Computed values

ZnSbBO5 (C2/c) by r²SCAN (remark: has imaginary modes; without LO-TO splitting) => maximum zone-center phonon frequency (no LO-TO splitting) 997 cm^-1